Simulation summary

1. Mn(BH<sub>4</sub>)<sub>2</sub> (manganese borohydride) (I4<sub>1</sub>/acd, #142): r²SCAN B/G 2.07, longitudinal sound velocity 5.61 km s⁻¹, S-wave velocity V<sub>S</sub> 3.04 km s⁻¹, average elastic wave velocity v<sub>m</sub> 3.40 km s⁻¹, Debye temperature 505 K, minimum lattice thermal conductivity 1.6 W/(m·K)
2. C<sub>40</sub>H<sub>26</sub>K<sub>2</sub>O<sub>8</sub> (C2/c, #15): r2SCAN+rVV10 shifted to the HSE06 gap theoretical E<sub>onset</sub> − E<sub>g</sub> 0.01 eV, threshold energy for direct absorption of 10 per micrometer 3.36 eV, α<sub>dir</sub>(589 nm) 0.00 per μm, theoretical maximum power conversion efficiency of a 0.5 μm thick solar cell from direct absorption 1.8 %